{"formula": "TlInV₂O₆", "sg": "R3, No. 146", "xc": "PET-OMat-S (machine-learned potential)", "conventional cell volume (hexagonal axes) [Å³]": 762.2, "number of formula units Z": 3}
{"formula": "Co₄IrSi₁₀", "sg": "C2/m, No. 12", "xc": "MACE-MPA-0 (machine-learned potential)", "unit cell volume [Å³]": 403.6, "number of formula units Z": 2, "volume per atom [Å³]": 13.45}
{"formula": "PbSi₄O₉", "sg": "C2, No. 5", "xc": "SCAN+rVV10", "unit cell volume [Å³]": 308.5, "number of atoms in the cell": 28}
{"formula": "LiCu₉Zn₇Al₂", "sg": "R3m, No. 160", "xc": "DFT-PBEsol", "cell volume (hexagonal axes) [Å³]": 707.9, "number of atoms in the cell": 57}